crystal	symmetry	functional	formation energy [eV per atom]
ScB$_2$YN$_4$	Pmm2, no. 25	RPA@r2SCAN	-0.51